Calculated properties

Within DFT (r2SCAN), Ca4SrO5 (C2/m) (at 300 K) is found to have a heat-carrier mean free path (median) of 32 nm, a median velocity of the phonons responsible for heat conduction of 3.9 km s⁻¹ and a thermal-conductivity-weighted median phonon lifetime of 7.3 ps. PtNiF6 (R-3) (at 600 K) was studied in r2SCAN+U, where its heat-carrier mean free path (median) equals 15 nm, its median velocity of the phonons responsible for heat conduction equals 2.8 km s⁻¹ and its thermal-conductivity-weighted median phonon lifetime equals 5.0 ps.